First-principles data

InMo3Se3 (P63/m, no. 176) by r²SCAN + spin-orbit coupling (remark: The undoped crystal's own electrons and holes change the coefficient by 10 μV/K or more up to 10²⁰ per cm³ at 300 K, up to 10²⁰ at 600 K and up to 10²⁰ at 900 K, and the second set's often at heavier doping and lower temperature too. Those values, of which some even have their sign reversed, hang on the overlap, and on giving electrons and holes the same relaxation time. r2SCAN can close a real gap. HSE06 gives these bands no gap) -> intrinsic S at T = 600 K (DOS scattering model) 1 μV/K
Pt7Rh3 (C2/m, no. 12) by DFT-r2SCAN -> spontaneous magnetization 0.44 T, DOS spin polarization at EF 3 %